Crystal, Space group, Theory, Mean interband ε2 from 800 to 2500 nm
Pd4Cu3Ag2, "C2/m, #12", r2SCAN meta-GGA, 28
Mg4Ru5P2, "Pbam, #55", r2SCAN meta-GGA, 22